DFT results

Al$_{4}$CO$_{4}$ (space group Cmc2$_{1}$, orthorhombic), +2% uniaxial strain along [010] by r²SCAN+D3(BJ)-ATM -> strain energy 2.011 meV per atom, uniaxial stress (tension positive) 2.642 GPa
MnGaGe (space group P4/nmm, tetragonal), -2.4% uniaxial strain along [100] by MACE-MPA-0 (machine-learned potential) -> strain energy 3.345 meV per atom, uniaxial stress (tension positive) -2.963 GPa